{"formula": "Th6Cd7", "sg": "Pbam", "xc": "DFT (r2SCAN)", "Fermi-level DOS including spin-orbit effects [per eV per atom]": 0.72}
{"formula": "rhombohedral Zn2PtBa", "sg": "R-3m", "xc": "DFT (r2SCAN)", "Fermi-level DOS including spin-orbit effects [per eV per atom]": 0.46}
{"formula": "orthorhombic SnPt5Pd6", "sg": "Cmmm", "xc": "DFT (r2SCAN)", "Fermi-level DOS including spin-orbit effects [per eV per atom]": 1.05}
{"formula": "tetragonal Fe2ThC2", "sg": "I4/mmm", "xc": "DFT (r2SCAN)", "Fermi-level DOS including spin-orbit effects [per eV per atom]": 0.45}
{"formula": "tetragonal Pa5LiSe8", "sg": "I-4", "xc": "DFT (r2SCAN)", "Fermi-level DOS including spin-orbit effects [per eV per atom]": 0.95}
{"formula": "orthorhombic Pd3HfMg2", "sg": "Cmmm", "xc": "DFT (r2SCAN)", "Fermi-level DOS including spin-orbit effects [per eV per atom]": 0.45}
{"formula": "orthorhombic Pt3Co2Fe3", "sg": "Immm", "xc": "DFT (r2SCAN)", "Fermi-level DOS including spin-orbit effects [per eV per atom]": 0.68, "E_coh with spin-orbit coupling [eV atom⁻¹]": 5.02}
{"formula": "tetragonal Al2AuRu", "sg": "P4/mmm", "xc": "DFT (r2SCAN)", "Fermi-level DOS including spin-orbit effects [per eV per atom]": 0.26}
{"formula": "Ba5Ga5Bi", "sg": "P-6m2", "xc": "DFT (r2SCAN)", "Fermi-level DOS including spin-orbit effects [per eV per atom]": 0.23}
{"formula": "Y3PdPt2", "sg": "Cmmm", "xc": "DFT (r2SCAN)", "Fermi-level DOS including spin-orbit effects [per eV per atom]": 0.54}
{"formula": "hexagonal Bi4Pd6Ca", "sg": "P-6m2", "xc": "DFT (r2SCAN)", "Fermi-level DOS including spin-orbit effects [per eV per atom]": 0.48}
{"formula": "tetragonal TaTiGe2As2", "sg": "P4mm", "xc": "DFT (r2SCAN)", "Fermi-level DOS including spin-orbit effects [per eV per atom]": 0.23}